Compound  Symmetry  Method  Remark  Result
tetragonal Au2KP2  I4/mmm  r2SCAN+SOC  -  conventional cell volume (Z = 2) 196.8 Å³; volume per atom 19.68 Å³
triclinic Bi6O12Ru  P-1  r2SCAN  -  cell volume 284.8 Å³; number of formula units Z 1
cubic Ga12PdY4  Im-3m  r2SCAN  -  volume of the conventional unit cell (Z = 2) 631.7 Å³
rhombohedral Cd4SeTe3  R3m  r2SCAN+rVV10  -  unit cell volume (hexagonal axes) 791.5 Å³; number of formula units Z 3
tetragonal GeSc2Te4  I-4m2  PET-OMat-S (machine-learned potential)  -  volume of the unit cell 412.8 Å³; number of atoms in the cell 14
orthorhombic AlDy2S  Cmcm  r2SCANh  -  unit cell volume 363.5 Å³; number of formula units Z 4; volume per atom 22.72 Å³
monoclinic AsCd2CsKP  C2/m  r2SCAN  -  unit cell volume 752.1 Å³; number of formula units Z 4
rhombohedral MgNiO2  R-3m  PBE  -  unit cell volume (hexagonal axes) 113.3 Å³; number of formula units Z 3
rhombohedral Hf3Se8Ti  R-3m  rev-vdW-DF2  -  cell volume V (hexagonal axes) 892.4 Å³; number of formula units Z 3
monoclinic Al2Cu3InO6  C2/m  PET-OMAD-S (machine-learned potential)  -  cell volume 265.4 Å³; number of formula units Z 2
rhombohedral B6BeZn  R-3m  PBE  -  unit cell volume (hexagonal axes) 435.4 Å³; number of formula units Z 6
tetragonal AlGaSe4Zn  I-4  LDA  -  cell volume V 318.0 Å³; number of formula units Z 2
orthorhombic O4ReTi  Cmmm  r2SCAN  -  cell volume (12 atoms) 129.7 Å³; volume per atom 10.81 Å³
monoclinic AlGa4InP6  Cm  PBEsol  -  unit cell volume (24 atoms) 503.4 Å³
monoclinic Ba2Pd6SiSn  C2/m  r2SCAN  -  volume of the unit cell 451.6 Å³; number of formula units Z 2
tetragonal Ag6InSn  P4/mmm  SevenNet-0 (machine-learned potential)  -  volume of the unit cell 154.4 Å³; number of formula units Z 1
monoclinic C10H16N2O3S4  C2/c  r2SCAN+rVV10  -  cell volume (Z = 4) 1414 Å³
AlGa2As3  P3m1  PET-OMAD-S (machine-learned potential)  -  volume of the unit cell (6 atoms) 136.7 Å³
hexagonal TaTi5  P6/mmm  MS0  -  volume of the unit cell (6 atoms) 102.6 Å³
Ag2CdPbS4  I-42m  PBEsol  -  unit cell volume (16 atoms) 392.2 Å³; volume per atom 24.52 Å³
tetragonal CoCuRuTi3  I4/mmm  PBEsol  -  cell volume (24 atoms) 327.0 Å³; volume per atom 13.63 Å³
hexagonal Cu2LaNi3  P6/mmm  optB86b-vdW  -  unit-cell volume 87.24 Å³; number of atoms in the cell 6; volume per atom 14.54 Å³
orthorhombic N5Nb2Ti3  Immm  PET-OMat-S (machine-learned potential)  -  conventional cell volume (20 atoms) 203.9 Å³
corundum V2O3  R-3c  PET-OMat-S (machine-learned potential)  doubtful: it relaxed to a cell whose proportions differ from the given one's by over 8%  cell volume V (hexagonal axes) 321.7 Å³; number of atoms in the cell 30; volume per atom 10.72 Å³
monoclinic Cd2Na3PaS6  C2/m  r2SCAN  -  conventional cell volume 523.7 Å³; number of atoms in the cell 24
orthorhombic OTiVZr  Immm  PBEsol  -  unit cell volume (Z = 4) 218.2 Å³; volume per atom 13.64 Å³
rhombohedral KSbTe2  R-3m  r2SCAN  -  cell volume (hexagonal axes, Z = 3) 430.3 Å³
orthorhombic I2Sr  Pnma  r2SCAN+rVV10  -  unit cell volume 550.3 Å³; number of formula units Z 4
KLa3PdPtTe3  P-3m1  r2SCAN+rVV10  -  cell volume (Z = 2) 575.6 Å³; volume per atom 31.98 Å³
CuAlSe2  R3m  MACE-MPA-0 (machine-learned potential)  -  conventional cell volume (hexagonal axes) 268.5 Å³; number of formula units Z 3; volume per atom 22.38 Å³
triclinic Bi4GaIn3S4  P1  rVV10  -  cell volume 360.0 Å³; number of formula units Z 1
orthorhombic GeSi  Pmma  CHGNet 0.3.0 (machine-learned potential)  -  conventional cell volume 88.11 Å³; number of formula units Z 2